Computed values

La3Pt3InGa2 [Amm2] | BEEF-vdW | cell volume V 419.2 Å³ | number of formula units Z 2
P2 Sc4 Se1 [R-3m] | r2SCAN | unit cell volume (hexagonal axes) 437.2 Å³ | number of formula units Z 3
Cu3 Ge1 N1 [Pm-3m] | TM | conventional cell volume 61.10 Å³ | number of atoms in the cell 5
Pb2 Se1 Te1 [Cm] | GFN1-xTB (tight binding) | volume of the unit cell 671.5 Å³ | number of atoms in the cell 24
Bi2 Se6 Sn3 [P-31m] | r2SCAN | cell volume 327.1 Å³ | number of atoms in the cell 11
Al1 Ir2 Si1 U1 [P4/nmm] | r2SCAN | unit-cell volume (Z = 2) 172.3 Å³
Mg3SbN [Pm-3m] | r²SCAN+rVV10 | cell volume (5 atoms) 81.40 Å³ | volume per atom 16.28 Å³
Ca2Au2AsBi [P3m1] | r2SCAN | unit-cell volume (Z = 1) 146.1 Å³
Li3LuO3 [P21/c] | HSEsol | unit-cell volume 275.8 Å³ | number of atoms in the cell 28
Be1 F6 Mn2 [I4_1/acd] | r²SCAN+U | cell volume V (Z = 8) 753.1 Å³
Bi3 Hf1 O36 Ta11 Ti1 [P1] | r²SCANh | cell volume V (52 atoms) 645.8 Å³
Ag1 Cu2 Sb1 Se4 [I-42m] | LDA | volume of the conventional unit cell 370.4 Å³ | number of atoms in the cell 16
Cs3 Cu1 F6 [C2/m] | PBE | cell volume 431.6 Å³ | number of formula units Z 2
As1 Se1 Zr1 [Immm] | MS-PBEl | unit cell volume (12 atoms) 246.9 Å³
SnSi3 [Pmma] | PET-MAD-S 1.6 (machine-learned potential) | cell volume 187.2 Å³ | number of atoms in the cell 8
Cd1 Cu4 Zr1 [F-43m] | PET-OMAD-S (machine-learned potential) | volume of the conventional unit cell 337.1 Å³ | number of atoms in the cell 24